First-principles data

NaCl-type ScSe
functional: PBE
cell volume V (Z = 4): 163.8 Å³
volume per atom: 20.47 Å³

cubic Ba2MgWS6 in Fm-3m
functional: PET-MAD-S 1.6 (machine-learned potential)
cell volume V (Z = 4): 925.7 Å³